DFT results

crystal	symmetry	case	experiment	method	remark	result
triclinic Na2Cu5Si4O14	P-1, No. 2	-	-	PBEsol+U	without LO-TO splitting	ω_max(Γ) 998 cm^-1
monoclinic Cd6BeNiCr16S32(11-2) surface	Cm, No. 8	-	-	DFT (r2SCAN)	may be polar	specific surface energy 0.96 J/m^2
monoclinic Na3Fe3(PO4)4	C2/c, No. 15	-	-	hybrid DFT (HSE06)	-	maximum magnitude of the atomic-sphere moment μ(Fe) 4.06 μ_B; maximum magnitude of the atomic-sphere moment μ(O) 0.11 μ_B
monoclinic calcium magnesium selenide Ca5MgSe6	C2/m, No. 12	-	-	r2SCAN+rVV10 and r2SCAN	-	hole polaron coupling constant (Froehlich alpha) 1.79; hole polaron binding energy 61 meV; h⁺ polaron eff. mass 1.1 m_0; average LO phonon energy 33 meV
triclinic Mg-Y-Cu-Au compound Mg3Y2CuAu	P1, No. 1	-	-	SevenNet-l3i5 (machine-learned potential)	-	shear modulus (VRH average) 15.57 GPa; Young's modulus (Voigt–Reuss–Hill average) 41.86 GPa; highest zone-center phonon frequency of the computed cell 237.6 cm^-1; energy per atom referenced to the Amm2 atomic arrangement -0.618 meV atom⁻¹; ν (Hill average) 0.344; longitudinal acoustic velocity (polycrystalline average) 3.572 km/s
RuAl2(101) with a tetragonal ZrO2(001) overlayer	-	-	-	r2SCAN+rVV10	-	work per unit area to separate the interface into two free surfaces 1.46 J/m^2; d_min (film–substrate) 1.82 Å; interface dipole potential -0.510 eV
Ga4InSb5	Imm2	-	-	DFT-PBEsol	-	formation energy -0.10 eV atom⁻¹
tetragonal Ba2Ca2As2O	I4/mmm, No. 139	-	-	r2SCAN+rVV10	-	average electron effective mass 0.26 m_0
C12H18N6O	C2/c	-	-	r2SCAN+rVV10	-	average QTAIM charge of C 0.55 e; average QTAIM charge of H 0.13 e; average QTAIM charge of O -1.27 e; average QTAIM charge of N -1.28 e
tetragonal cobalt boride CoB	I4_1/amd, No. 141	-1% biaxial strain in the (001) plane	-	DFT (r2SCAN)	doubtful: the average over energy may be far from the value at the Fermi level itself, and can even change the other way	average DOS within approximately ±0.2 eV of the Fermi level 0.632 states/eV per atom
tetragonal Sc-Mg-Ga compound ScMg2Ga3	P4/mmm, No. 123	-	-	DFT (r2SCAN)	-	magnitude of the Mg quadrupole coupling constant 0.782 MHz; highest zero-field quadrupole resonance frequency of the Mg nuclei 0.235 MHz
orthorhombic Hf-Sc-Au compound Hf3Sc3Au8	Amm2, No. 38	-	-	hybrid DFT (HSE06)	-	volume 19.1 A^3/atom
8H-SiC	P6_3mc, No. 186	missing Si atom, site 2b at 1/3 2/3 0.12	-	r2SCAN with HSE06 band edges	-	zero-phonon transition energy for hole capture by the q = +1 defect 1.47 eV; relaxation energy E_rel (hole capture, initial charge +1) 0.31 eV; free-to-bound emission peak (radiative hole capture, initial q = +1) 1.16 eV; emission FWHM at 300 K for hole capture in charge state +1 0.41 eV
tetragonal cesium rubidium silver sulfide CsRbAg2S2	P4mm, No. 99	-	-	vdW-DF2	without LO-TO splitting	ω_max(Γ) 181 cm^-1
rhombohedral ScBN2	R3m, No. 160	-	-	DFT (r2SCAN)	-	volume 9.9 A^3/atom
rutile SnO2	P4_2/mnm, No. 136	Au-for-Sn substitution, 1 in 8	undoped SnO2 (rutile, P42/mnm): band gap 3.7 eV	DD-r2SCANH	doubtful: the run may have ended in a false, metastable or unconverged electronic or spin state	calculated largest eigenvalue gap in the neighborhood of the Fermi level 1.509 eV; calculated E_LUMO − E_HOMO 0.000 eV; net μ_spin per cell 0.000 μ_B; largest on-site spin moment 0.000 μ_B